First-principles data

Crystal, Functional, Remark, Relaxed-ion inverse interface capacitance [m²/F], Relaxed-ion equivalent oxide thickness change ΔEOT [Å]
MgF₂(100) deposited on Ag(100), r2SCAN+rVV10, an idealized interface; this method failed its lab check, 0.4, 0.1
LaScO₃(100) deposited on WSe₂ monolayer, r2SCAN+rVV10, an idealized interface; this method failed its lab check, 4.0, 1.4